Zr₆CuZn₅ (space group Immm, orthorhombic) | r²SCAN | elastic constant C11: 186 GPa | elastic constant C12: 100 GPa | elastic constant C13: 58.2 GPa | elastic constant C22: 144 GPa | elastic constant C23: 99.9 GPa | elastic constant C33: 188 GPa
Y6Mg5Al (space group Cmmm) | r²SCAN | elastic constant C11: 101 GPa | elastic constant C12: 2.5 GPa | elastic constant C13: 38.7 GPa | elastic constant C22: 99.9 GPa | elastic constant C23: 38.1 GPa | elastic constant C33: 65.8 GPa
Zr2Pd2Al (space group C2/c) | r²SCAN | elastic constant C44: 40.6 GPa | elastic constant C55: 37.0 GPa | elastic constant C66: 54.7 GPa | elastic constant C15: -19.5 GPa | elastic constant C25: 5.8 GPa | elastic constant C35: 6.4 GPa
Nb₂Co₂GaSb (space group I4̄2d, tetragonal) | r²SCAN | elastic constant C11: 323 GPa | elastic constant C12: 105 GPa | elastic constant C13: 105 GPa | elastic constant C33: 318 GPa | elastic constant C44: 86.1 GPa | elastic constant C66: 87.7 GPa
Mn2CoGaN (space group C2/m) | r²SCAN | elastic constant C46: 11.8 GPa
Ba2ZnAs2 (space group Ibam) | r2SCAN+rVV10 | elastic constant C11: 78.1 GPa | elastic constant C12: 26.1 GPa | elastic constant C13: 24.6 GPa | elastic constant C22: 86.9 GPa | elastic constant C23: 17.3 GPa | elastic constant C33: 87.5 GPa
TiCo2Sn2 (space group Pmmn) | r²SCAN | elastic constant C44: 58.8 GPa | elastic constant C55: 54.2 GPa | elastic constant C66: 76.0 GPa
CaZn4Ge3 (space group P4/mmm) | r²SCAN | elastic constant C11: 93.4 GPa | elastic constant C12: 60.4 GPa | elastic constant C13: 54.1 GPa | elastic constant C33: 107 GPa | elastic constant C44: 42.0 GPa | elastic constant C66: 21.4 GPa